trigonal GaAl2N3 (P-3m1, No. 164) was studied in PBEsol, where its volume of the unit cell equals 52.04 Å³ and its number of atoms in the cell equals 6.

monoclinic Ca2AuP (Cm, No. 8) was studied in PBEsol (remark: doubtful: it relaxed to a cell whose proportions differ from the given one's by over 8%), where its cell volume V (Z = 2) equals 207.5 Å³.

HfTiSe3 (P3m1) was studied in r2SCAN+rVV10, where its unit cell volume (30 atoms) equals 662.1 Å³.

Within HSEsol, monoclinic Ag4Au5Zn (P2/m, No. 10) is found to have a cell volume V (10 atoms) of 165.6 Å³.

Within r2SCAN, orthorhombic LaV2B6 (Immm, No. 71) is found to have a cell volume V (18 atoms) of 180.4 Å³ and a volume per atom of 10.02 Å³.

orthorhombic SrTiO3 (Amm2, No. 38) was studied in MACE-MPA-0 (machine-learned potential), where its unit cell volume equals 123.7 Å³ and its number of atoms in the cell equals 10.

Within PBEsol, Ti2MnCuAl4 (P4/mmm) is found to have a conventional cell volume of 115.0 Å³ and a number of atoms in the cell of 8.

Within r2SCAN, tetragonal Hf4CN (I4_1md, No. 109) is found to have a unit-cell volume (Z = 4) of 379.7 Å³.

trigonal TiAsI (P3m1, No. 156) was studied in LDA, where its volume of the unit cell (3 atoms) equals 71.16 Å³.

Within PBE, MnCo2ZnF8 (Pm) is found to have a cell volume of 149.9 Å³ and a number of formula units Z of 1.

Within r2SCAN+rVV10, triclinic CsNpSn2Br8 (P-1, No. 2) is found to have a cell volume V (Z = 1) of 443.8 Å³.

Within PET-OMat-S (machine-learned potential), rhombohedral ordered PdSe0.75S1.25 (R3, No. 146) is found to have a volume of the unit cell (hexagonal axes) of 674.1 Å³ and a number of atoms in the cell of 36.

Within r2SCAN+rVV10, needle-like SrHfSe3 (Pnma, No. 62) is found to have a volume of the conventional unit cell of 509.0 Å³, a number of atoms in the cell of 20 and a volume per atom of 25.45 Å³.

Within SG4, orthorhombic ordered Ba0.25Sr0.75ZrO3 (Amm2, No. 38) is found to have a conventional cell volume of 558.5 Å³ and a number of atoms in the cell of 40.

Within r2SCAN, CdHg4ZnS6 (Cm) is found to have a cell volume (24 atoms) of 592.7 Å³.

Within PBEsol, TiMn2O6 (P-31m) (remark: not the ground state) is found to have a unit cell volume (Z = 1) of 84.35 Å³ and a volume per atom of 9.372 Å³.

KI (Fm-3m) was studied in PBE, where its cell volume V equals 370.2 Å³ and its number of formula units Z equals 4.

PbHgTeSe (Cm) was studied in LDA (remark: doubtful: it relaxed to a cell whose proportions differ from the given one's by over 8%), where its cell volume equals 513.0 Å³ and its number of formula units Z equals 4.

orthorhombic Zr3Ge4 (Cmcm, No. 63) was studied in PET-MAD-S 1.6 (machine-learned potential), where its unit cell volume equals 525.8 Å³ and its number of atoms in the cell equals 28.

tetragonal Ba2ZrRuO6 (P4/mmm, No. 123) was studied in SevenNet-0 (machine-learned potential), where its unit cell volume equals 144.8 Å³, its number of atoms in the cell equals 10 and its volume per atom equals 14.48 Å³.

rhombohedral Sc2SbBi (R-3m, No. 166) was studied in r2SCAN, where its conventional cell volume (hexagonal axes) equals 315.2 Å³ and its number of atoms in the cell equals 12.

Within r2SCAN, orthorhombic Co2RhSi (Pnma, No. 62) is found to have a volume of the conventional unit cell (Z = 4) of 187.7 Å³.

SnZnSe2 (P-6m2) was studied in rev-vdW-DF2, where its volume of the unit cell equals 249.0 Å³ and its number of formula units Z equals 2.

orthorhombic Fe6Pd (Pmmm, No. 47) was studied in r2SCAN, where its unit cell volume (28 atoms) equals 346.1 Å³.

Within r2SCAN+SOC, trigonal Sr2Ag6In (P-3m1, No. 164) is found to have a cell volume V of 208.5 Å³ and a number of formula units Z of 1.

MnSn2 (I4/mcm) was studied in PET-OMat-S (machine-learned potential), where its volume of the conventional unit cell equals 232.2 Å³ and its number of formula units Z equals 4.

Within r2SCAN+rVV10, rhombohedral LuCo3 (R-3m, No. 166) is found to have a unit cell volume (hexagonal axes) of 497.9 Å³ and a number of formula units Z of 9.

orthorhombic La2Y2PtCu3 (Pmm2, No. 25) was studied in MACE-MPA-0 (machine-learned potential), where its unit cell volume equals 189.3 Å³ and its number of atoms in the cell equals 8.

orthorhombic BaSiO3 (P2_12_12_1, No. 19) was studied in r2SCAN+rVV10, where its volume of the conventional unit cell equals 315.8 Å³ and its number of formula units Z equals 4.

tetragonal ZrZn11 (I4_1/amd, No. 141) was studied in r2SCAN, where its unit cell volume equals 704.2 Å³, its number of formula units Z equals 4 and its volume per atom equals 14.67 Å³.

Within PBE, tetragonal AgCuZn2 (P4/mmm, No. 123) is found to have a unit cell volume of 58.42 Å³ and a number of atoms in the cell of 4.

Within HSE06, hexagonal Nb4ZnAlN2 (P-6m2, No. 187) is found to have a cell volume V of 112.3 Å³ and a number of atoms in the cell of 8.